Within PET-OMat-S (machine-learned potential), Fe3Pt2Ni3 (R3m) is found to have a volume of the conventional unit cell (hexagonal axes, Z = 3) of 304.1 Å³.
Within MACE-MPA-0 (machine-learned potential), AgCuLa$_{2}$Sr$_{2}$O$_{8}$ (Amm2) is found to have a unit cell volume (28 atoms) of 398.7 Å³ and a volume per atom of 14.24 Å³.